Computed values

| formula | space group | case | theory | phonon frequency below which 50% of the heat is carried [cm⁻¹] | phonon frequency below which 90% of the heat is carried [cm⁻¹] |
|---|---|---|---|---|---|
| CaBa2C6O6N6 | #148 | at 300 kelvin | r2SCAN | 46 | 132 |
| VTaHfO6 | #102 | at 600 kelvin | r2SCAN+U | 69 | 207 |
| VTiY2O6 | #14 | at 300 kelvin | r2SCAN+U | 64 | 224 |
| elpasolite FeNaRb2F6 | - | at 300 kelvin | r2SCAN+U | 48 | 170 |